Crystal; Space group; Case; Method; Result
hexagonal C2CrSc; P63/mmc, No. 194; -; DFT-r2SCAN; "theoretical density 4.83 g/cm^3; energy of cohesion 6.07 eV per atom; DOS at the Fermi level 0.37 per eV per atom"
CsCl-type rhodium aluminide; -; -; DFT-PBEsol; bulk modulus B0 213 GPa
RuCoAl2; P4/mmm; -; DFT-PBEsol; E_f -0.62 eV per atom
monoclinic Ge2HfSi2Ti(100); C2, No. 5; 8.7 Å thick layer; DFT-PBE; work function φ 4.07 eV
tetragonal P2RaSn2; I41/amd, No. 141; -; DFT-r2SCAN; atomic volume 31.2 Å³/atom
orthorhombic zinc titanium nitride (ZnTiN2); Pmc21, No. 26; -; r2SCAN+rVV10; magnetic moment per atom 0.00 μ_B/atom
rhombohedral KPS3; R3m, No. 160; -; DFT-HSE06; computed electronic band gap 3.53 eV
monoclinic O10ScTa3Tl2; Cm, No. 8; -; DFT-r2SCAN; "theoretical density 7.77 g/cm^3; energy of cohesion 6.57 eV per atom"